Formula & Symmetry & Case & Method & Remark & Result \\
\hline
S1 Se1 Zn2 & P3m1, #156 & (0001) biaxial strain, ε = -0.8% & Stillinger-Weber (force field) & - & lowest optical-branch frequency at the BZ center (negative for an imaginary mode) 97.99 cm-1 \\
Heusler LiAg2Sn & Fm-3m & - & rev-vdW-DF2 & - & lowest optical-branch frequency at the BZ center (negative for an imaginary mode) 85.11 cm-1 \\
B2 Nb1 Ta1 & P4/mmm, #123 & - & PET-OMAD-S (machine-learned potential) & - & lowest optical-branch frequency at the BZ center (negative for an imaginary mode) 178.7 cm-1 \\
C1 O4 Ti1 & Cmmm, #65 & - & PBEsol & - & lowest optical-branch frequency at the BZ center (negative for an imaginary mode) -754.7 cm-1 \\
Al3 As1 Sb2 & I-4m2, #119 & - & PET-OMAD-S (machine-learned potential) & - & lowest optical-branch frequency at the BZ center (negative for an imaginary mode) 60.79 cm-1 \\
L12 LuPt3 & Pm-3m & - & optB86b-vdW & - & lowest optical-branch frequency at the BZ center (negative for an imaginary mode) 118.5 cm-1 \\
Ta1 W2 & P-3m1, #164 & - & r2SCAN & - & lowest optical-branch frequency at the BZ center (negative for an imaginary mode) 152.9 cm-1; phonon resistivity ρph perpendicular to c at T = 300 K 4.332 μΩ·cm; phonon-limited resistivity along the c axis at 300 K 4.380 μΩ·cm; dimensionless electron–phonon coupling λel-ph 0.191; mean free path of electrons at 300 K 22.39 nm \\
As2 S1 Zr2 & P-3m1, #164 & - & PET-MAD-S 1.6 (machine-learned potential) & - & lowest optical-branch frequency at the BZ center (negative for an imaginary mode) 52.98 cm-1 \\
alpha-potassium hydrogen fluoride & I4/mcm, #140 & - & PET-OMAD-S (machine-learned potential) & - & lowest optical-branch frequency at the BZ center (negative for an imaginary mode) 85.14 cm-1 \\
NbSiC2 & P-4m2 & - & LDA & - & lowest optical-branch frequency at the BZ center (negative for an imaginary mode) 193.9 cm-1 \\
N3 Nb2 Ti1 & P-6m2, #187 & - & r2SCAN & - & lowest optical-branch frequency at the BZ center (negative for an imaginary mode) 162.1 cm-1; phonon resistivity ρph perpendicular to c at T = 300 K 42.62 μΩ·cm; phonon-limited resistivity along the c axis at 300 K 194.9 μΩ·cm; dimensionless electron–phonon coupling λel-ph 0.470; mean free path of electrons at 300 K 6.316 nm \\
O4 Si1 Sn1 & I-4, #82 & ε_[001] = -2.4%, uniaxial & PBEsol & - & lowest optical-branch frequency at the BZ center (negative for an imaginary mode) 121.6 cm-1 \\
magnesium germanium nitride (MgGeN2) & R-3m, #166 & - & PBE & - & lowest optical-branch frequency at the BZ center (negative for an imaginary mode) 202.8 cm-1 \\
berndtite (tin(IV) sulfide) & P-3m1, #164 & +1% biaxial (0001) strain at constant perpendicular cell length & PBE+D3(BJ) & - & lowest optical-branch frequency at the BZ center (negative for an imaginary mode) 196.8 cm-1 \\
calcium cyanamide (CaCN2) & R-3m, #166 & - & PBEsol & - & lowest optical-branch frequency at the BZ center (negative for an imaginary mode) 249.2 cm-1; lattice thermal conductivity (κxx + κyy + κzz)/3 at 300 K 15.07 W/(m·K); κL perpendicular to c at 300 K 15.19 W/(m·K); lattice thermal conductivity in the c direction at 300 K 14.83 W/(m·K); average κL at 300 K (isotopically pure) 15.26 W/(m·K) \\
Ge2 S1 Se1 & - & atomically thin sheet, under an in-plane biaxial strain of +1.2% & PET-MAD-S 1.6 (machine-learned potential) & doubtful: it relaxed to a cell whose proportions differ from the given one's by over 8% & lowest optical-branch frequency at the BZ center (negative for an imaginary mode) 89.71 cm-1 \\